Computed values

V<sub>4</sub>ZnGaC<sub>2</sub> [#187]
functional: r2SCAN meta-GGA
shear modulus: 123 GPa
Young's modulus: 300 GPa
Poisson ratio: 0.22
density: 6.38 g/cm³
hydrostatic bulk modulus: 179 GPa
universal anisotropy index: 0.06

MgHgZn<sub>2</sub>Se<sub>4</sub> [#121], Mg vacancy (VMg)
functional: HSE06 hybrid DFT
remark: further charges may be stable
transition level above valence band (+2/0): 0.43 eV
transition level below conduction band (+2/0): 1.54 eV
transition level above valence band (0/-2): 0.97 eV
transition level below conduction band (0/-2): 1.01 eV

Fm-3m Cu(111) on Cmcm YBO3(100)
functional: r2SCAN+rVV10
remark: this method failed a lab check: work of separation
work of separation: 1.18 J/m²

ordered PbSe<sub>0.5</sub>Te<sub>0.5</sub> [#31]
functional: rev-vdW-DF2
volume: 32.2 Å³ per atom

Tl3VSe4 [I-43m]
functional: r2SCAN+rVV10
gap slope with pressure: -65.9 meV/GPa
calculated gap slope with log volume: 1.83 eV
calculated least direct gap slope with log volume: 1.83 eV
hydrostatic bulk modulus: 27.8 GPa

Mg<sub>3</sub>In<sub>2</sub>F<sub>8</sub> [#12], CB electrons
functional: HSE06 with spin–orbit coupling
Seebeck coefficient at 900 K (doping 1e+18 per cm³): -716 μV/K
Seebeck coefficient at 900 K (doping 1e+19 per cm³): -517 μV/K
Seebeck coefficient at 900 K (doping 1e+20 per cm³): -320 μV/K
Seebeck coefficient at 900 K (doping 1e+21 per cm³): -132 μV/K

Ni<sub>4</sub>AgZn<sub>5</sub> [#123]
functional: r2SCAN meta-GGA
wavelength (dip in reflectance): 400 nm
reflectance (dip in reflectance): 35 %

a-Al<sub>2</sub>O<sub>3</sub>–largely disordered AlCu interface, with 2 O/nm² at the interface
functional: r2SCAN with HSE06 band edges
remark: a learned potential made the glass; doubtful
hole barrier: 4.645 eV